Simulation summary

Calculations on orthorhombic Zn4Ca2Ba in Immm, orthorhombic with r²SCAN yield a spectral width of the indefinite-permittivity range of 0.00 eV and an absorptive part ε2 of the interband dielectric function averaged from 800 to 2500 nm of 35.
Calculations on tetragonal InCu4Y5 in P4/mmm, tetragonal with r²SCAN yield a spectral width of the indefinite-permittivity range of 0.00 eV and an absorptive part ε2 of the interband dielectric function averaged from 800 to 2500 nm of 27.
Calculations on tetragonal Ni4CaGeP2 in P4/mmm, tetragonal with r²SCAN yield a spectral width of the indefinite-permittivity range of 0.00 eV and an absorptive part ε2 of the interband dielectric function averaged from 800 to 2500 nm of 29.
With r2SCAN+rVV10, we obtain for tetragonal AgPdBaSb2 in P4/nmm, tetragonal a spectral width of the indefinite-permittivity range of 0.00 eV and an absorptive part ε2 of the interband dielectric function averaged from 800 to 2500 nm of 28.
Calculations on orthorhombic Ru3V in Pmm2, orthorhombic with r²SCAN yield a spectral width of the indefinite-permittivity range of 0.00 eV and an absorptive part ε2 of the interband dielectric function averaged from 800 to 2500 nm of 88.
Calculations on hexagonal Rh3YB2 in P6/mmm, hexagonal with r²SCAN yield a spectral width of the indefinite-permittivity range of 0.00 eV and an absorptive part ε2 of the interband dielectric function averaged from 800 to 2500 nm of 32.
Calculations on trigonal Nb2HfC3 in P-3m1, trigonal with r²SCAN yield a spectral width of the indefinite-permittivity range of 0.00 eV and an absorptive part ε2 of the interband dielectric function averaged from 800 to 2500 nm of 30.
Calculations on tetragonal CuPd4Sr2Ge3 in P-4m2, tetragonal with r²SCAN yield a spectral width of the indefinite-permittivity range of 0.00 eV and an absorptive part ε2 of the interband dielectric function averaged from 800 to 2500 nm of 32.
Calculations on tetragonal Fe2VSc in P4/mmm, tetragonal with r²SCAN yield a spectral width of the indefinite-permittivity range of 0.00 eV and an absorptive part ε2 of the interband dielectric function averaged from 800 to 2500 nm of 32.
With r²SCAN, we obtain for orthorhombic GaNi2LaN in Cmcm, orthorhombic a spectral width of the indefinite-permittivity range of 0.00 eV and an absorptive part ε2 of the interband dielectric function averaged from 800 to 2500 nm of 31.
Calculations on HfTi5N4 in C2/m with r²SCAN yield a spectral width of the indefinite-permittivity range of 0.00 eV and an absorptive part ε2 of the interband dielectric function averaged from 800 to 2500 nm of 35.
With r²SCAN, we obtain for tetragonal In2AgIr2Mg5 in P4/mbm, tetragonal a spectral width of the indefinite-permittivity range of 0.00 eV and an absorptive part ε2 of the interband dielectric function averaged from 800 to 2500 nm of 44.
Calculations on orthorhombic Al5PtIrSr in Imm2, orthorhombic with r²SCAN yield a spectral width of the indefinite-permittivity range of 0.00 eV and an absorptive part ε2 of the interband dielectric function averaged from 800 to 2500 nm of 33.
With r²SCAN, we obtain for hexagonal triiron aluminide (Fe3Al) in P63/mmc, hexagonal a spectral width of the indefinite-permittivity range of 0.00 eV and an absorptive part ε2 of the interband dielectric function averaged from 800 to 2500 nm of 34.
Calculations on tetragonal TbB2C2 in P4/mbm, tetragonal with r²SCAN yield a spectral width of the indefinite-permittivity range of 0.13 eV and an absorptive part ε2 of the interband dielectric function averaged from 800 to 2500 nm of 7.5.
Calculations on Sr3MgAl8 in R3m with r²SCAN yield a spectral width of the indefinite-permittivity range of 0.00 eV and an absorptive part ε2 of the interband dielectric function averaged from 800 to 2500 nm of 42.